DFT results

With r²SCAN+rVV10, we obtain for the lithium yttrium protactinium telluride Li4Y3PaTe8 (space group R-3m) an unsigned on-site spin magnetic moment (Pa, w/ SOC) of 1.18 Bohr magnetons.

With r²SCAN+rVV10, we obtain for the cadmium neptunium iodide CdNpI6 (space group P-31m) an unsigned on-site spin magnetic moment (Np, w/ SOC) of 3.00 Bohr magnetons.

Calculations on Rb3UNp2Se6 (space group C2/m) with r²SCAN+rVV10 yield an unsigned on-site spin magnetic moment (U, w/ SOC) of 2.50 Bohr magnetons, an unsigned on-site spin magnetic moment (Np, w/ SOC) of 3.62 Bohr magnetons and a net spin magnetic moment including spin–orbit interaction of 10.63 μB per formula unit.

Calculations on MnPtO4 (space group I41md) with r²SCAN+U yield an unsigned on-site spin magnetic moment (Mn, w/ SOC) of 2.55 Bohr magnetons.

With r²SCAN+rVV10, we obtain for the rubidium lanthanum neptunium sulfide Rb2LaNpS4 (space group P2/m) an unsigned on-site spin magnetic moment (Np, w/ SOC) of 3.52 Bohr magnetons.

With r2SCAN, we obtain for the cesium osmium hydride Cs2OsH7 (space group C2/c) an unsigned on-site spin magnetic moment (Os, w/ SOC) of 0.23 Bohr magnetons.

Calculations on intermetallic Mn2PdAu5 (space group Pbam) with r2SCAN yield an unsigned on-site spin magnetic moment (Mn, w/ SOC) of 4.35 Bohr magnetons and an unsigned on-site spin magnetic moment (Pd, w/ SOC) of 0.14 Bohr magnetons.

Calculations on the thorium plutonium oxide Th2PuO6 (space group P-3m1) with r²SCAN+U yield an unsigned on-site spin magnetic moment (Pu, w/ SOC) of 3.52 Bohr magnetons and a net spin magnetic moment including spin–orbit interaction of 3.86 μB per formula unit.